When CdMgS2 (R3m) is calculated with MACE-MPA-0 (machine-learned potential), the lowest q = 0 optical phonon frequency ν_opt (minus sign if imaginary) is 33.61 cm^-1.

When tungsten iridium silicide (WIr₂Si₂) (P-3m1, no. 164) is calculated with PET-MAD-S 1.6 (machine-learned potential) (remark: doubtful: it relaxed to a cell whose proportions differ from the given one's by over 8%), the lowest q = 0 optical phonon frequency ν_opt (minus sign if imaginary) is 103.7 cm^-1.

We ran DFT (r2SCAN) on yttrium indium gallium nitride (YInGa₂N₄) (I-4, no. 82) (-2.4% equibiaxial strain in (001)) and found that its lowest q = 0 optical phonon frequency ν_opt (minus sign if imaginary) is 144.6 cm^-1, its mean electronic dielectric constant ε_∞ is 6.293, its directionally averaged long-wavelength refractive index is 2.509 and its signed birefringence (n_ε − n_ω) is -0.021.

We ran hybrid DFT (HSE06) on Bi₃GaAl₂Rb₃H₃ (R3, no. 146) (+3% [1-100] uniaxial strain, lateral dimensions fixed) and found that its lowest q = 0 optical phonon frequency ν_opt (minus sign if imaginary) is 44.99 cm^-1.

When titanium aluminum phosphide (Ti₆Al₂P) (P-62m, no. 189) is calculated with PET-OMat-S (machine-learned potential), the lowest q = 0 optical phonon frequency ν_opt (minus sign if imaginary) is 147.2 cm^-1.

We ran PET-OMat-S (machine-learned potential) on vanadium zirconium titanium nitride (VZr₃Ti₂N₆) (P-3m1, no. 164) and found that its lowest q = 0 optical phonon frequency ν_opt (minus sign if imaginary) is 95.15 cm^-1.

We ran DFT (PBEsol) on the Cr-Pd compound Cr₂Pd (P4/nmm, no. 129) (at a pressure of 2 GPa) and found that its lowest q = 0 optical phonon frequency ν_opt (minus sign if imaginary) is 91.86 cm^-1.